Calculated properties

| Crystal | Symmetry | Case | Method | Remark | Result |
|---|---|---|---|---|---|
| BaZnGeSe4 | Ama2 | - | r2SCAN+rVV10 | - | one-dimensional rms displacement of Ba atoms at 298 K 0.123 Å; one-dimensional rms displacement of Zn atoms at 298 K 0.130 Å; one-dimensional rms displacement of Ge atoms at 298 K 0.107 Å; one-dimensional rms displacement of Se atoms at 298 K 0.117 Å |
| Y$_4$SeS$_5$ | C2/m | - | DFT (r2SCAN) | - | bulk modulus K 43 GPa |
| Nb$_2$Pd$_9$Bi | P4/mmm | neutral Pd vacancy (VPd) (site 4 of 4), 24 atoms per supercell | vdW-DF3-opt2 | - | density of states N(E) averaged over approximately E$_F$ ± 0.4 eV 0.746 states/eV per atom |
| Zr$_2$IrNi$_3$Si$_4$ | P$\bar{4}$m2 | neutral Ir vacancy (VIr), 40-atom simulation cell, with respect to the elemental phases | DFT (PBEsol) | - | E$_{form}$ 2.00 eV |
| LiScO2 | I41/amd | - | DFT (r2SCAN) | - | one-dimensional rms displacement of Li atoms at 298 K 0.150 Å; one-dimensional rms displacement of Sc atoms at 298 K 0.063 Å; one-dimensional rms displacement of O atoms at 298 K 0.076 Å |
| Li$_9$NS$_3$ | Pm$\bar{3}$m | temp. 300 K | DFT (r2SCAN) | - | cubic anharmonic force as a percentage of the harmonic force at classical thermal displacements 19; 100 × τ$_{4ph}$⁻¹/τ$_{total}$⁻¹ for heat-carrying modes 16; coherence contribution to lattice thermal conductivity in percent 16 |
| La$_3$YAg$_4$ | P4/mmm | - | DFT (r2SCAN) | - | unscreened plasma energy of the conduction electrons 4.60 eV; minimum Drude plasma frequency over polarization directions 4.03 eV; lowest plasmon energy ħω_pl 11.00 eV; −ε′/ε″ (633 nm) 0.39; α$_s$ (opaque sample) 41 %; T$_{vis}$ of a 10 nm film 38 % |
| CuBeGaSe$_3$ | Cm | Se vacancy (VSe), site 2a: 0.49 0 0.73 | DD-RSH-CAM | - | (0/-1) defect level above the top of the valence band 1.91 eV; (0/-1) defect level below the bottom of the conduction band 0.43 eV; (-1/-2) defect level above the top of the valence band 2.16 eV; (-1/-2) defect level below the bottom of the conduction band 0.18 eV |
| BaCuCmTe$_3$ | Cmcm | - | r2SCAN+rVV10 | - | average electron effective mass 0.49 m_e |
| platinum monoboride (PtB) | I4/mmm | (1 0 0) surface, t$_{film}$ = 5.7 Å | DFT (r2SCAN) | doubtful | vacuum work function 4.98 eV |
| monoclinic CaGe$_2$O$_5$ | - | La at the Ca position (LaCa), at the chemical potential limit most favorable to the defect | r2SCAN with HSE06 band edges | - | E$_{form}$ (E$_F$ at midgap) -0.44 eV |
| Mg$_4$Ir$_7$As$_6$ | Im$\bar{3}$m | - | DFT (r2SCAN) | - | bulk modulus K 174 GPa |
| C5H6O7U | P21 | - | r2SCAN+rVV10 | - | average volume per atom 10.6 Å³/atom |
| C$_{25}$H$_{32}$N$_2$O$_7$ | P1 | - | r2SCAN+rVV10 | - | average volume per atom 8.7 Å³/atom |
| Sr$_2$Au$_4$Ga$_3$Sb | P$\bar{4}$m2 | - | DFT (r2SCAN) | - | L* value 83; CIE a* -2; CIELAB b* 7; C*$_{ab}$ 8 |
| Ag3In2 | P-3m1 | - | DFT (PBEsol) | - | lowest ω$_{opt}$(Γ) (< 0 if imaginary) 57.46 1/cm |
| LiZr2N3 | Cmcm | - | AMSET without the carriers' screening of phonons (r2SCAN's bands fitted to HSE06's, with spin-orbit coupling) | - | POP share of the total hole scattering rate at 600 K (pure crystal) 92 %; thermoelectric power factor (PF) anisotropy ratio, best/worst axis, with hole doping optimized for the best axis (AMSET, T = 600 K) 5.8; (S²σ)_max for hole doping along the highest-PF axis (AMSET, T = 600 K) 22.5 μW/(cm K²); hole conductivity σ$_p$ from AMSET (10¹⁹ holes/cm³, 600 K) 53 S/cm; AMSET-calculated mobility at 600 K for a hole concentration of 10¹⁹ cm⁻³ 33 cm² V⁻¹ s⁻¹ |
| KScSeTe | R3m | - | DFT (r2SCAN) | - | hole conductivity effective mass (directional harmonic mean) 0.358 m_e |
| GaAl4Sb5 | Imm2 | - | DFT (r2SCAN) | - | hole polaron coupling constant α 0.11; electron polaron coupling constant α 0.079 |
| BiSc$_3$S$_6$ | P2$_1$/m | temp. 300 K | DFT (r2SCAN) | - | intragranular κ$_{lat}$ along the a axis (grain size 100 nm) 0.84 W/mK; phonon thermal conductivity in the b direction inside one 100 nm grain 2.2 W/mK; grain-interior phonon thermal conductivity parallel to c at 100 nm grain size 1.2 W/mK |
| NbRuPd | P6$_3$/mmc | - | DFT (PBEsol) | - | average volume per atom 15.1 Å³/atom |
| CsNaPtBr$_6$ | P312 | - | r2SCAN+rVV10 | - | calculated VBM–CBM gap 2.05 eV |
| Lu$_3$SCl$_7$ | P3m1 | - | r2SCAN+rVV10 | - | average electron effective mass 1.20 m_e |
| Rb$_4$IrO$_4$ | C2/m | neutral O vacancy (VO), 36 atoms per supercell | hybrid DFT (HSE06) | doubtful | calculated largest spacing between adjacent energy levels near the Fermi level 0.842 eV |